DFT results

SbN (antimony nitride) (No. 12) by optB88-vdW (remark: doubtful: it relaxed to a cell whose proportions differ from the given one's by over 8%) -> unit cell volume (8 atoms) 234.6 Å³, volume per atom 29.33 Å³
Sr<sub>4</sub>SnTe<sub>5</sub> (No. 139) by WC -> unit cell volume 707.1 Å³, number of formula units Z 2
MnS (I-4m2) by DFT (PBE) -> unit cell volume (Z = 2) 82.62 Å³, volume per atom 20.66 Å³
Cu<sub>3</sub>Ga (No. 59) by r2SCAN meta-GGA -> cell volume 96.88 Å³, number of atoms in the cell 8
Ca<sub>2</sub>Ni<sub>3</sub>Ga (No. 194) by r2SCAN meta-GGA -> volume of the conventional unit cell 192.7 Å³, number of formula units Z 2
BaSr2PbO5 (P-42m) by r2SCAN meta-GGA -> unit cell volume 175.6 Å³, number of atoms in the cell 9, volume per atom 19.51 Å³
TlBi2PuO8 (C2/m) by r2SCAN meta-GGA -> unit cell volume 382.1 Å³, number of atoms in the cell 24, volume per atom 15.92 Å³
AlP (aluminum phosphide) (No. 136) by BLYP -> volume of the conventional unit cell (8 atoms) 180.3 Å³, volume per atom 22.53 Å³
Ta<sub>2</sub>Ni<sub>9</sub>Ga (No. 123) by r2SCAN meta-GGA -> unit cell volume 140.5 Å³, number of atoms in the cell 12, volume per atom 11.71 Å³
TiRu2Sb (P4/mmm) by MS2 -> cell volume V 61.10 Å³, number of formula units Z 1
RuCo<sub>2</sub>NiSi<sub>8</sub> (No. 8) by DFT (PBEsol) -> unit cell volume 317.7 Å³, number of formula units Z 2
AlSb (aluminum antimonide) by WC -> unit cell volume (8 atoms) 236.3 Å³
VGe<sub>2</sub>Sb (No. 160) by DFT (PBEsol) -> unit cell volume (hexagonal axes) 229.7 Å³, number of formula units Z 3, volume per atom 19.14 Å³
Fe<sub>2</sub>AlB<sub>2</sub> MAB phase by r2SCAN meta-GGA -> unit cell volume (Z = 2) 90.40 Å³
Ru<sub>6</sub>HfGe<sub>4</sub> (No. 187) by HSE06 hybrid DFT -> cell volume V 163.2 Å³, number of atoms in the cell 11
NaSnAs (No. 186) by r2SCAN meta-GGA -> volume of the unit cell (Z = 2) 166.3 Å³
wurtzite magnesium oxide (No. 186) by MACE-MPA-0+D3(BJ) (machine-learned potential) -> cell volume V (4 atoms) 47.19 Å³
HfPd2Mn (I4/mmm) by PET-OMat-S (machine-learned potential) -> unit-cell volume (Z = 2) 128.8 Å³, volume per atom 16.10 Å³
kuramite Cu<sub>3</sub>SnS<sub>4</sub> by r2SCAN meta-GGA -> unit cell volume (Z = 2) 306.9 Å³
Ca<sub>3</sub>Bi<sub>3</sub>As<sub>2</sub>PSe<sub>3</sub> (No. 8) by MACE-MPA-0 (machine-learned potential) -> volume of the conventional unit cell (Z = 2) 656.1 Å³
CuLi<sub>2</sub>Sb (No. 225) by MACE-MPA-0 (machine-learned potential) -> volume of the unit cell 256.0 Å³, number of formula units Z 4, volume per atom 16.00 Å³
Li<sub>2</sub>Er<sub>2</sub>Cr<sub>4</sub>O<sub>15</sub> (No. 1) by r2SCAN+U -> unit cell volume (Z = 1) 335.3 Å³
Sr2HfTiO6 (P4mm) by DFT (PBE) -> volume of the conventional unit cell 132.5 Å³, number of formula units Z 1
RbCa<sub>2</sub>O<sub>6</sub>I (No. 148) by DFT (PBEsol) -> unit cell volume (hexagonal axes, 30 atoms) 468.9 Å³